Computed values

## Th4Ge3N2 (space group I4/mmm)
r2SCAN results
remark: the magnetic order is undecided
total magnetic moment per atom: 0.08 Bohr magnetons per atom